Simulation summary

* Zr₃Fe₄Ge₂Si₂ (Immm): r2SCAN meta-GGA volume of the unit cell 333.3 Å³, number of atoms in the cell 22
* Sc₈AlInSe₂S₄ (C2/m): PET-OMAD-S (machine-learned potential) unit cell volume 609.2 Å³, number of formula units Z 2, volume per atom 19.04 Å³
* TaW₂Ti (Imm2): HSE06 hybrid DFT cell volume 131.5 Å³, number of atoms in the cell 8, volume per atom 16.44 Å³
* Ta₂GeC (P6₃/mmc): DFT (PBE) conventional cell volume (8 atoms) 114.7 Å³, volume per atom 14.34 Å³
* TiMo₂S₅Se (P3m1): rVV10 cell volume (Z = 1) 172.6 Å³
* magnesium metastannate (MgSnO₃) (Cm): SevenNet-l3i5 (machine-learned potential) unit cell volume (Z = 4) 232.1 Å³
* PbGe₂Si₅ (Pmm2): GFN1-xTB (tight binding) cell volume V 198.1 Å³, number of atoms in the cell 8
* tungsten dioxide (WO₂) (P2₁/c): DFT (PBEsol) conventional cell volume (12 atoms) 119.1 Å³